| Compound | Symmetry | System | Theory | Remark | Work function [eV] |
|---|---|---|---|---|---|
| Ca3Ni7B2 | R-3m | (01-12) surface, ending in half a plane of Ca over Ni | r2SCAN meta-GGA | - | 3.07 |
| Nb4FeSi | P4/mcc | (001) surface, ending in FeSi over 4 Nb | r2SCAN meta-GGA | - | 4.33 |
| hexagonal ZrY2Mg6 | P6/mmm, no. 191 | (11-20)-oriented surface, thickness t = 8.9 Å | r2SCAN meta-GGA | - | 3.77 |
| tetragonal ditungsten boride | I4/mcm, no. 140 | (110)-oriented surface, 2 W termination above W | r2SCAN meta-GGA | - | 5.01 |
| hexagonal CrScC2 | P63/mmc, no. 194 | (0001)-oriented surface | r2SCAN meta-GGA | - | 3.37 |
| orthorhombic BeHf | Cmcm, no. 63 | (001)-oriented surface, BeHf termination above BeHf | r2SCAN meta-GGA | - | 3.84 |
| Pd5B | P21/c | (010) surface | RPBE | - | 4.82 |
| orthorhombic MoTi4Ba5O15 | Cmmm, no. 65 | (110)-oriented surface, BaO termination above TiO2, BaO and MoO2 | r2SCAN meta-GGA | - | 2.69 |
| monoclinic Mn2Y2Si2C | C2/m, no. 12 | (100)-oriented surface, a half layer of Y termination above Si | r2SCAN meta-GGA | - | 3.42 |
| tetragonal TlMg8 | I4/mmm, no. 139 | (301)-oriented surface | r2SCAN meta-GGA | - | 3.86 |
| tetragonal Pd6TiCa | P4/mmm, no. 123 | (113)-oriented surface | r2SCAN meta-GGA | - | 4.02 |
| tetragonal Ir3Fe2 | I4/mmm, no. 139 | (001)-oriented surface | r2SCAN meta-GGA | - | 5.20 |
| monoclinic Sn4NiPd | P21/c, no. 14 | (010)-oriented surface, thickness t = 10.4 Å | BEEF-vdW | - | 4.40 |
| orthorhombic Al2Ti | Pmmn, no. 59 | (010)-oriented surface, thickness t = 3.7 Å | SG4 | - | 3.75 |
| Ta4BS5 | C2/m | (100) surface | r2SCAN meta-GGA | - | 4.36 |
| cubic RhFeSc2 | Fm-3m, no. 225 | (210)-oriented surface | r2SCAN meta-GGA | - | 3.21 |
| CuPdRhS4 | Imma | (110) surface, ending in PdRhS4 over Cu | r2SCAN meta-GGA | - | 5.62 |
| orthorhombic PtKRbTe2 | Imm2, no. 44 | (100)-oriented surface, thickness t = 10.0 Å | r²SCAN+rVV10 | doubtful | 3.49 |
| VNi | P4/nmm | (110) surface, 10.4 Å film | WC | - | 4.47 |
| trigonal NiCrSb2 | P-3m1, no. 164 | (10-12)-oriented surface | r2SCAN meta-GGA | - | 4.74 |
| AlHf6N4 | R-3m | (01-18) surface | GGA-PBEsol | - | 3.36 |
| MoNbS3Se | - | Br-for-Se substitution (Br_Se) in a sheet, 1 of 6 replaced | r2SCAN meta-GGA | doubtful | 5.77 |
| tetragonal Zn5Sc3 | I4/mmm, no. 139 | (101)-oriented surface, Sc termination above Zn and Sc | r2SCAN meta-GGA | - | 3.21 |
| cubic Ni8N | Fm-3m, no. 225 | (110)-oriented surface, 4 Ni termination above Ni4N | r2SCAN meta-GGA | - | 4.47 |
| orthorhombic bilayer strontium ruthenate | Ccce, no. 68 | (010)-oriented surface | r2SCAN meta-GGA | - | 1.95 |
| rhombohedral Ti3C2 | R-3m, no. 166 | (01-15)-oriented surface | r2SCAN meta-GGA | - | 3.89 |
| Ti6Ru6OsAl | R-3 | (07-72) surface | r2SCAN meta-GGA | - | 3.89 |
| tetragonal Sn2Ag2Ba | I4/mmm, no. 139 | (112)-oriented surface | r²SCAN+rVV10 | - | 3.96 |
| orthorhombic IrV11 | Immm, no. 71 | (001)-oriented surface, thickness t = 12.5 Å | r2SCAN meta-GGA | - | 4.83 |
| tetragonal niobium phosphide | I41md, no. 109 | (001)-oriented surface, Nb termination above P | r2SCAN meta-GGA | - | 4.09 |
| monoclinic Al2Ni4La3 | C2/m, no. 12 | (100)-oriented surface, Ni termination above La | r2SCAN meta-GGA | - | 2.92 |
| tetragonal Pd2LaSb2 | P4/nmm, no. 129 | (103)-oriented surface | r2SCAN meta-GGA | - | 4.13 |